Compound; Symmetry; Method; Result
tetragonal TaMnRuAl; P4mm; r2SCAN meta-GGA; "interband ε2 (0.5 eV) 68; interband ε2 (0.75 eV) 45; interband ε2 (1 eV) 33; interband ε2 (1.25 eV) 21; interband ε2 (1.5 eV) 23; interband ε2 (2 eV) 24"
Ta5VW6; Immm; r2SCAN meta-GGA; "interband ε2 (3 eV) 18; interband ε2 (5 eV) 23"
hexagonal Ti6AlBi2; P-62m; r2SCAN meta-GGA; "interband ε2 (0.5 eV) 33; interband ε2 (0.75 eV) 57; interband ε2 (1 eV) 38; interband ε2 (1.25 eV) 35; interband ε2 (1.5 eV) 29; interband ε2 (2 eV) 16"
hexagonal LaIr6Ge3Si; P-6m2; r2SCAN meta-GGA; "interband ε2 (3 eV) 19; interband ε2 (5 eV) 11"
ScZr2AuN; P4/mmm; r2SCAN meta-GGA; "interband ε2 (3 eV) 9.4; interband ε2 (5 eV) 7.9"
monoclinic Pt2Ag8Au; C2/m; r2SCAN meta-GGA; "interband ε2 (0.5 eV) 89; interband ε2 (0.75 eV) 39; interband ε2 (1 eV) 19; interband ε2 (1.25 eV) 15; interband ε2 (1.5 eV) 14; interband ε2 (2 eV) 11"
orthorhombic SrMnN3; Cmcm; r2SCAN meta-GGA; "interband ε2 (0.5 eV) 23; interband ε2 (0.75 eV) 22; interband ε2 (1 eV) 10; interband ε2 (1.25 eV) 14; interband ε2 (1.5 eV) 13; interband ε2 (2 eV) 15"
rhombohedral NiPd3Sb8; R-3; r2SCAN meta-GGA; "interband ε2 (0.5 eV) 38; interband ε2 (0.75 eV) 36; interband ε2 (1 eV) 43; interband ε2 (1.25 eV) 49; interband ε2 (1.5 eV) 42; interband ε2 (2 eV) 38"
Mg2Pd8Al; C2/m; r2SCAN meta-GGA; "interband ε2 (3 eV) 10; interband ε2 (5 eV) 5.4"
Te2Se; P-3m1; r2SCAN+rVV10; "interband ε2 (0.5 eV) 553; interband ε2 (0.75 eV) 292; interband ε2 (1 eV) 94; interband ε2 (1.25 eV) 40; interband ε2 (1.5 eV) 19; interband ε2 (2 eV) 6.5"
orthorhombic MnFe3; Imm2; r2SCAN meta-GGA; "interband ε2 (3 eV) 14; interband ε2 (5 eV) 6.3"
rhombohedral La2IrAl3; R-3m; r2SCAN meta-GGA; "interband ε2 (0.5 eV) 81; interband ε2 (0.75 eV) 64; interband ε2 (1 eV) 54; interband ε2 (1.25 eV) 42; interband ε2 (1.5 eV) 34; interband ε2 (2 eV) 22"
Pt9AuSn2; P4/mmm; r2SCAN meta-GGA; "interband ε2 (3 eV) 16; interband ε2 (5 eV) 6.6"
trigonal CaAgZn2Al2; P-3m1; r2SCAN meta-GGA; "interband ε2 (0.5 eV) 42; interband ε2 (0.75 eV) 28; interband ε2 (1 eV) 25; interband ε2 (1.25 eV) 17; interband ε2 (1.5 eV) 19; interband ε2 (2 eV) 27"
monoclinic Y6Bi5Te; C2/m; r2SCAN+rVV10; "interband ε2 (0.5 eV) 0.34; interband ε2 (0.75 eV) 0.47; interband ε2 (1 eV) 3.0; interband ε2 (1.25 eV) 7.0; interband ε2 (1.5 eV) 8.4; interband ε2 (2 eV) 12"
tetragonal ZrNi2Ga2; P4/nmm; r2SCAN meta-GGA; "interband ε2 (3 eV) 14; interband ε2 (5 eV) 8.2"
monoclinic AgGa2Al3; C2/m; r2SCAN meta-GGA; "interband ε2 (0.5 eV) 184; interband ε2 (0.75 eV) 105; interband ε2 (1 eV) 71; interband ε2 (1.25 eV) 49; interband ε2 (1.5 eV) 40; interband ε2 (2 eV) 30"
rhombohedral Ca4AuBi2; R-3m; r2SCAN+rVV10; "interband ε2 (3 eV) 12; interband ε2 (5 eV) 4.6"
trigonal CaMgZn2Ga2; P-3m1; r2SCAN meta-GGA; "interband ε2 (0.5 eV) 51; interband ε2 (0.75 eV) 29; interband ε2 (1 eV) 23; interband ε2 (1.25 eV) 27; interband ε2 (1.5 eV) 20; interband ε2 (2 eV) 26"
cubic MgRhPtIn; F-43m; r2SCAN meta-GGA; "interband ε2 (0.5 eV) 39; interband ε2 (0.75 eV) 26; interband ε2 (1 eV) 21; interband ε2 (1.25 eV) 19; interband ε2 (1.5 eV) 17; interband ε2 (2 eV) 13"
orthorhombic TaNb4C5; Immm; r2SCAN meta-GGA; "interband ε2 (3 eV) 8.2; interband ε2 (5 eV) 13"
trigonal Y3Te2S; P-3m1; r2SCAN+rVV10; "interband ε2 (0.5 eV) 50; interband ε2 (0.75 eV) 33; interband ε2 (1 eV) 19; interband ε2 (1.25 eV) 11; interband ε2 (1.5 eV) 7.3; interband ε2 (2 eV) 4.4"
tetragonal BaLaRuIn2; P4/mmm; r2SCAN meta-GGA; "interband ε2 (0.5 eV) 19; interband ε2 (0.75 eV) 13; interband ε2 (1 eV) 13; interband ε2 (1.25 eV) 12; interband ε2 (1.5 eV) 11; interband ε2 (2 eV) 13"
Ca3In2Si4; C2/m; r2SCAN meta-GGA; "interband ε2 (0.5 eV) 16; interband ε2 (0.75 eV) 9.1; interband ε2 (1 eV) 12; interband ε2 (1.25 eV) 16; interband ε2 (1.5 eV) 23; interband ε2 (2 eV) 24"